r²SCAN+U predicts that Pu(BF<sub>4</sub>)<sub>3</sub> (space group P6<sub>3</sub>/m) has a conventional cell volume of 411.2 Å³ and a number of formula units Z of 2.
GGA-PBEsol gives NbWCo<sub>3</sub> (space group Cc) a cell volume V of 252.1 Å³ and a number of formula units Z of 4.
PET-OMat-S (machine-learned potential) gives MgRh<sub>4</sub>Zn<sub>2</sub>Ge (space group P4/mmm) a cell volume V of 112.7 Å³ and a number of atoms in the cell of 8.
GGA-PBEsol predicts that K2Ag2ZrS4 (space group C222) has a cell volume V of 457.4 Å³ and a number of formula units Z of 2.